Simulation summary

orthorhombic Cu2GeSe3 was studied in HSE06 + spin-orbit coupling, where its mh* in the heaviest direction equals 4.6 m₀, its valence band DOS mass equals 0.56 m₀ and its effective density of states in the valence band at 300 K equals 1.1e+19 per cm³. Measurements on it find a hole mass of 0.4 m_e.

Within r2SCAN, TiCuGaGe in P4/nmm, #129 is found to have a magnitude of CQ(Cu) of 1.53 MHz, a maximum copper nuclear quadrupole resonance (NQR) frequency of 0.766 MHz, a Vzz(Ga) of -0.98 ×10²¹ V/m², an EFG asymmetry parameter η at the Ga site of 0.00, a magnitude of CQ(Ga) of 4.05 MHz and a maximum gallium nuclear quadrupole resonance (NQR) frequency of 2.03 MHz.

Within rVV10, ZrSn2S3Se3 in R3, #146 is found to have a frequency of the lowest Γ-point optical mode (negative values denote imaginary frequencies) of 53.90 1/cm.

Sc2Rh5GeB2 in P4/mbm, #127 was studied in HSE06 + spin-orbit coupling, where its a-axis Seebeck coefficient αa (undoped, T = 300 K) equals -5 μV K⁻¹, its a-axis Seebeck coefficient αa (undoped, T = 600 K) equals -9 μV K⁻¹, its a-axis Seebeck coefficient αa (undoped, T = 900 K) equals -13 μV K⁻¹, its Seebeck tensor component Scc at 300 K without doping equals -13 μV K⁻¹, its Seebeck tensor component Scc at 600 K without doping equals -24 μV K⁻¹ and its Seebeck tensor component Scc at 900 K without doping equals -32 μV K⁻¹.

TlHg2InBr4 in P1, #1 was studied in r²SCAN+rVV10, where its Vzz(Tl) equals -10.8 ×10²¹ V/m², its Vzz(In) equals 3.72 ×10²¹ V/m², its EFG asymmetry parameter η at the In site equals 0.96, its magnitude of CQ(In) equals 69.4 MHz and its maximum indium nuclear quadrupole resonance (NQR) frequency equals 10.7 MHz.

Within WC, LiVPd2 in P4/mmm, #123 is found to have a density of states within about 0.2 eV of the Fermi energy of 0.832 states/eV per atom and a Fermi-surface average of vF of 3.585 10⁵ m/s.

YSc2Mg in P4/mmm was studied in r2SCAN, where its formation energy from the elements equals 0.01 eV/atom.

Within PBEsol+DMFT, SmNi2Si2 in I4/mmm, #139 is found to have a largest persistent d-electron local moment in the paramagnet of 0.081 μB, a maximum instantaneous local moment of a d shell of 0.993 μB and a QP mass enhancement of 1.195.

Within HSE06, a substitutional oxygen impurity at the fluorine site (OF) in K3Zn2F7 in I4/mmm, #139 (site 8g at 0 0.5 0.09) is found to have a trap level Et − Ev (+1/0) of 0.26 eV, a trap depth Ec − Et (+1/0) of 6.37 eV, a trap level Et − Ev (0/−1) of 3.07 eV and a trap depth Ec − Et (0/−1) of 3.56 eV.

Mo2Ru5AlB2 in P4/mbm, #127 was studied in r2SCAN, where its real part of the dielectric function at 633 nm equals 7.4 and its imaginary permittivity ε″ at 633 nm equals 34.

Within HSE06, the O 1s core level of orthorhombic LaFeO3 in Pnma is found to have a core-electron binding energy (CEBE) measured from the VB top of 526.75 eV.

VCrRuGe in F-43m was studied in r2SCAN, where its spectral reflectance R(λ) at 450 nm equals 61 %, its spectral reflectance R(λ) at 550 nm equals 54 %, its spectral reflectance R(λ) at 633 nm equals 53 % and its spectral reflectance R(λ) at 650 nm equals 51 %.